Simulation summary

NiCaNa2F6 (space group P2_1/c, no. 14) by r2SCAN+U => electron band mass 28.00 mₑ
Co2ZnSe4 (space group Fd-3m, no. 227), mobile electrons by r2SCAN + spin-orbit coupling (remark: The undoped crystal's own electrons and holes change the coefficient by 10 μV/K or more up to 10¹⁸ per cm³ at 300 K, up to 10¹⁹ at 600 K and up to 10²⁰ at 900 K, and the second set's often at heavier doping and lower temperature too. Those values hang on the gap, and on giving electrons and holes the same relaxation time. r2SCAN usually makes a gap too narrow. HSE06 gives these bands a gap of 0.91 eV) => thermoelectric power at 300 K and a carrier density of 1e+18 cm⁻³ -594 uV/K, thermoelectric power at 300 K and a carrier density of 1e+19 cm⁻³ -412 uV/K, thermoelectric power at 300 K and a carrier density of 1e+20 cm⁻³ -227 uV/K, thermoelectric power at 300 K and a carrier density of 1e+21 cm⁻³ -89 uV/K
Ta8NbMo2 (space group C2/m) by r2SCAN meta-GGA => elastic stiffness C44 67.9 GPa, elastic stiffness C55 76.2 GPa, elastic stiffness C66 62.9 GPa, elastic stiffness C15 -5.4 GPa, elastic stiffness C25 -9.0 GPa, elastic stiffness C35 2.3 GPa
gittinsite (ZrCaSi2O7) by r2SCAN meta-GGA => average on-site force constant of Ca 143 N/m, average on-site force constant of Zr 388 N/m, average on-site force constant of Si 721 N/m, average on-site force constant of O 308 N/m
Ni8CrSi2 (space group Immm, no. 71) by r2SCAN meta-GGA => bulk modulus 205 GPa
Sc4Ir7Ge6 (space group Im-3m) by r2SCAN meta-GGA => vibrational free energy at 50 K 31 meV per atom, vibrational free energy at 100 K 28 meV per atom, vibrational free energy at 200 K 9 meV per atom, vibrational free energy at 298 K -20 meV per atom, vibrational free energy at 600 K -152 meV per atom, vibrational free energy at 1000 K -387 meV per atom
LiCdPdF6 (space group P42nm) by HSE06 hybrid DFT => calculated Eg^dir 2.47 eV
wurtzite CdTe (space group P6_3mc, no. 186), interstitial Br atom (Br(i)) by r2SCAN, against HSE06's band edges => donor CTL below the CB minimum 0.85 eV, EA − EV 0.70 eV, depth of the deepest CTL from the closest band edge 0.70 eV
VCrO3 (space group P1, no. 1) by HSE06 hybrid DFT => calculated Eg^dir 2.64 eV
Sn3PdRh2La3 (space group P-62m, no. 189) by r2SCAN meta-GGA => Im ε_inter at ħω = 0.5 eV 23, Im ε_inter at ħω = 0.75 eV 13, Im ε_inter at ħω = 1 eV 20, Im ε_inter at ħω = 1.25 eV 28, Im ε_inter at ħω = 1.5 eV 26, Im ε_inter at ħω = 2 eV 22
ZrHfO4 (space group Pc, no. 7), Y–La complex (YZr–LaHf), chemically ordered alloy by HSE06 hybrid DFT => binding energy of the complex (energy cost of separating the pair) for EF at midgap -0.09 eV, binding energy of the complex (energy cost of separating the pair) for EF at the CBM -0.09 eV, binding energy of the complex (energy cost of separating the pair) for neutral defects 0.73 eV
AuLaSrS3 (space group P2_1/m, no. 11) by HSE06 hybrid DFT => calculated electronic band gap 1.10 eV
C10H8Cl4CuN2 (space group P-1) by r2SCAN+rVV10 => mean atomic volume 12.4 Å³/atom
ScSbS3 (space group P2_1/m, no. 11), mobile electrons by r2SCAN + spin-orbit coupling (remark: The undoped crystal's own electrons and holes change the coefficient by 10 μV/K or more up to 10¹⁸ per cm³ at 900 K, and the second set's often at heavier doping and lower temperature too. Those values hang on the gap, and on giving electrons and holes the same relaxation time. r2SCAN usually makes a gap too narrow. HSE06 gives these bands a gap of 1.31 eV) => peak τ-scaled power factor σS²/τ at 300 K 6.3 ×10¹⁰ W/(m K² s), peak τ-scaled power factor σS²/τ at 600 K 14 ×10¹⁰ W/(m K² s), peak τ-scaled power factor σS²/τ at 900 K 19 ×10¹⁰ W/(m K² s)
CoRh2Pt (space group P4/mmm) by r2SCAN meta-GGA => unscreened plasma energy of the conduction electrons 6.99 eV, lowest of the three principal unscreened plasma energies 6.64 eV, −ε1/ε2 at 633 nm 0.76, solar energy absorption of an opaque layer 23 %, visible light transmission (VLT) through a 10 nm film 13 %, width of the hyperbolic region 0.00 eV
amorphous Si–La–Mg–O–N (18.4 at.% Si, 17.3 at.% La, 3.5 at.% Mg, 49.8 at.% O and 10.9 at.% N) by a learned potential => density 4.586 g/cm^3, atomic density 69.913 atoms/nm³, average cation CN 5.520
TcLiNaF6 (space group P-31c, no. 163) by r2SCAN meta-GGA => electron effective mass mn* (density of states) 37 mₑ, effective density of states for electrons at T = 300 K 5.6e+21 cm⁻³, energy of the next same-spin conduction band above the lowest conduction band 0.00 eV, energy offset to the CBM of the other spin channel 1.39 eV, mh* 35 mₑ, valence-band density-of-states effective mass 23 mₑ
InPd3Ag3Sb (space group Imm2, no. 44) by PET-OMAD-S (machine-learned potential) (remark: doubtful: the cell and its end members may not have kept one structure) => formation energy referenced to the I4/mmm phases of Ag6InSb and Pd6InSb -65.82 meV per atom
MoWB (space group Fmmm, no. 69) by r2SCAN meta-GGA => mean atomic volume 12.2 Å³/atom
PtSeS (space group P3m1, no. 156) by r2SCAN+rVV10 => nearest-neighbour Pt–S distance 2.42 Å, nearest-neighbour Pt–Se distance 2.49 Å
FrGdCdSe3 (space group Cmcm) by r2SCAN+rVV10 => energy above the convex hull 0.0 meV per atom, density 6.28 g/cm^3, formation energy E_f calculated with spin–orbit coupling (SOC) -1.575 eV/atom
Sb3O4F (space group P2_1/c, no. 14) by diffusion Monte Carlo on cohesion (with LDA's fixed nodes, against r2SCAN) => DMC correction to E_coh -0.06 eV/atom
Na5TaWS8 (space group P-4) by r2SCAN meta-GGA => mean atomic volume 24.8 Å³/atom
molybdomenite (PbSeO3), mobile electrons by HSE06 + spin-orbit coupling => thermoelectric power at 900 K and a carrier density of 1e+18 cm⁻³ -610 uV/K, thermoelectric power at 900 K and a carrier density of 1e+19 cm⁻³ -413 uV/K, thermoelectric power at 900 K and a carrier density of 1e+20 cm⁻³ -226 uV/K, thermoelectric power at 900 K and a carrier density of 1e+21 cm⁻³ -106 uV/K
rock-salt NbC (space group Fm-3m) by r2SCAN with HSE06's edges => electron injection barrier E_CBM − EF at the junction with GaN(10−10) (r2SCAN, HSE06-corrected band edges) 1.25 eV, p-type Schottky barrier height on GaN(10−10) (r2SCAN with HSE06 band edges) 1.95 eV
Pb3Zr5Te (space group P6_3/mcm, no. 193) by r2SCAN meta-GGA (remark: metallic, and in good metals electrons carry most of the heat) => electronic part of the thermal conductivity at 300 K derived from the electrical resistivity via the W–F law 11 W/(m·K), B/G 1.79, longitudinal sound velocity 4.32 km s⁻¹, S-wave velocity VS 2.44 km s⁻¹, Debye-averaged speed of sound 2.71 km s⁻¹, characteristic Debye temperature Θ 283 K, theoretical minimum κL 0.63 W/(m·K)
C6H7BrN2O3Pb (space group P2_1/c, no. 14) by r2SCAN+rVV10 => valence-band density-of-states effective mass 1.6 mₑ, valence-band effective DOS at 300 K 5.1e+19 cm⁻³, ΔE(VB1–VB2) 0.00 eV
AlAuSe2 (space group Ibam, no. 72), absolute temperature 600 K by r2SCAN+rVV10 => lattice thermal conductivity (kL) 1.8 W/(m·K), isotopically pure κph 1.8 W/(m·K), lattice thermal conductivity including grain-boundary scattering (100 nm grains) 1.4 W/(m·K), phonon thermal diffusivity Dph 1.0 mm²/s, CV per unit volume 1.69 MJ/(m³ K), heat-capacity-weighted anharmonic phonon linewidth as a percentage of frequency 5.3
PtSr8Si2O14(100) surface (space group C2, no. 5), top layer O, then O and Sr by r2SCAN meta-GGA => surface energy 1.01 J m-2
Rb2CdZnSb2 (space group P-6m2) by DFT (PBEsol) => mean atomic volume 34.8 Å³/atom
BiCu3 (space group Pm-3m, no. 221) by r2SCAN meta-GGA => position of the reflectivity dip 720 nm, R at the reflectance dip 55 %
ScZr3C3O (space group Amm2) by r2SCAN meta-GGA => magnetic moment per atom 0.00 μ_B/atom